DFT results

We ran r²SCAN-L on In₂Ga₂AlP₅ (Imm2) (remark: doubtful: it includes the strain energy of another functional's geometry) and found that its energy of mixing from Ga4AlP5 and In4AlP5 in the Imm2 structure is 11.68 meV/atom.